DFT (PBEsol) run on Y2MnRu3Si4 in No. 21 (remark: doubtful: it relaxed to a cell whose proportions differ from the given one's by over 8%) finished: volume of the unit cell = 321.0 Å³, number of formula units Z = 2, volume per atom = 16.05 Å³
LAK run on Ta4NbGa3 in No. 139 finished: volume of the unit cell = 280.1 Å³, number of atoms in the cell = 16
r2SCAN meta-GGA run on Tb5Fe12Sb7 in No. 123 finished: volume of the unit cell (24 atoms) = 491.5 Å³
PBE+D3(BJ) run on W2TiMoSe8 in Pmm2 finished: volume of the unit cell = 239.9 Å³, number of atoms in the cell = 12
PET-OMat-S (machine-learned potential) run on VCo3S4 in No. 215 finished: volume of the unit cell (Z = 1) = 141.8 Å³
vdW-DF-cx run on delafossite CuRhO2 in R-3m finished: volume of the unit cell (hexagonal axes, Z = 3) = 139.5 Å³
HSE06 hybrid DFT run on CsRbY2Se4 in No. 187 finished: volume of the unit cell = 252.1 Å³, number of formula units Z = 1
DFT (PBEsol) run on rutile GeO2 in No. 136 finished: volume of the unit cell (Z = 2) = 56.64 Å³
r2SCAN meta-GGA run on LaRu2ZnP in No. 129 finished: volume of the unit cell = 173.2 Å³, number of atoms in the cell = 10
r2SCAN+rVV10 run on BaLa2MgO5 in Immm finished: volume of the unit cell = 277.2 Å³, number of formula units Z = 2
r2SCAN meta-GGA run on Ti3MoCo2Si2Ge in No. 6 finished: volume of the unit cell = 123.3 Å³, number of atoms in the cell = 9, volume per atom = 13.70 Å³
DFT (PBEsol) run on Pt finished: volume of the unit cell (4 atoms) = 59.93 Å³, volume per atom = 14.98 Å³
HSE06 hybrid DFT run on GaInAl2N4 in C2/m finished: volume of the unit cell = 153.7 Å³, number of formula units Z = 2, volume per atom = 9.609 Å³
MACE-MPA-0 (machine-learned potential) run on MoVSi in F-43m finished: volume of the unit cell = 196.6 Å³, number of atoms in the cell = 12
DFT (PBEsol) run on RbICl2 in No. 166 finished: volume of the unit cell (hexagonal axes, 12 atoms) = 389.0 Å³
r2SCAN meta-GGA run on Sr2Ag9Zn6 in P6/mmm finished: volume of the unit cell = 356.7 Å³, number of formula units Z = 1
DFT (PBE) run on ScZrTe4 in P2/m finished: volume of the unit cell (6 atoms) = 188.6 Å³
r2SCAN+rVV10 run on TaSbBrF7 in No. 1 finished: volume of the unit cell (10 atoms) = 174.6 Å³
r2SCAN meta-GGA run on Zr5TiZn6 in No. 65 finished: volume of the unit cell = 428.2 Å³, number of atoms in the cell = 24
r2SCAN+rVV10 run on RuSb2 in Pa-3 finished: volume of the unit cell (Z = 4) = 264.7 Å³, volume per atom = 22.06 Å³
r2SCAN+U run on Sr15Cu8SnIr8O48 in P1 finished: volume of the unit cell (Z = 1) = 985.6 Å³, volume per atom = 12.32 Å³
LDA+U run on K3CrO8 in No. 121 finished: volume of the unit cell = 313.2 Å³, number of formula units Z = 2, volume per atom = 13.05 Å³
DFT (PBEsol) run on CaB2C2 in I4/mcm finished: volume of the unit cell (20 atoms) = 206.6 Å³
r2SCAN+rVV10 run on K2Pd(OH)6 in No. 148 finished: volume of the unit cell (hexagonal axes) = 435.1 Å³, number of formula units Z = 3, volume per atom = 9.670 Å³